{"formula": "monoclinic HfO₂", "case": "O-site S paired with Hf-site Sn", "xc": "r2SCAN", "remark": "a level of S_O–Sn_Hf may be missing", "(4+/2+) thermodynamic transition level above the valence band edge [eV]": 0.73, "(2+/0) thermodynamic transition level above the valence band edge [eV]": 1.02, "(0/2-) thermodynamic transition level above the valence band edge [eV]": 3.84}
{"formula": "InGaSc2N4", "sg": "R3m", "xc": "PET-MAD-S 1.6 (machine-learned potential)", "E_form [eV per atom]": -1.1}
{"formula": "Hf₂Nb₂CN₃", "sg": "Pmmm, #47", "xc": "PET-OMAD-S (machine-learned potential)", "E_form [eV per atom]": -1.4}
{"formula": "BiInSe3", "sg": "R3m", "xc": "r2SCAN+rVV10 and r2SCAN", "remark": "signs depend on the cell's orientation", "piezoelectric coefficient d15 [pC/N]": -103, "piezoelectric coefficient d22 [pC/N]": -52.9, "piezoelectric coefficient d31 [pC/N]": -1.9, "piezoelectric coefficient d33 [pC/N]": -6.6}
{"formula": "MnPdTeO₆", "sg": "P3̄1c, #163", "xc": "r2SCAN+U shifted to the HSE06 gap", "ordinary refractive index at 589 nm": 2.89, "refractive index for 589 nm light polarised parallel to the c-axis": 2.58}
{"formula": "HgZn3Se4", "sg": "Pmn21", "xc": "HSE06", "clamped-ion dielectric permittivity ε(∞)": 6.63, "refractive index (RI)": 2.58, "birefringence": 0.039, "electronic zero-frequency reflectivity R(0)": 0.194, "electronic part of the polarisability (αel) [Å³ per formula unit]": 29.8}
{"formula": "EuAg₂SnS₄", "sg": "I222, #23", "xc": "HSE06", "calculated Eg (direct) [eV]": 1.02}
{"formula": "CuIn3P2S2", "sg": "P-4m2", "xc": "PBEsol", "lowest optical phonon frequency at Γ (imaginary shown as negative) [cm^-1]": 52.19, "average κL at 300 K [W/m·K]": 10.23, "lattice thermal conductivity perpendicular to the c axis at 300 K [W/m·K]": 11.31, "c-axis component of the lattice thermal conductivity tensor at 300 K [W/m·K]": 8.058, "average lattice thermal conductivity of the isotopically pure crystal at 300 K [W/m·K]": 10.28}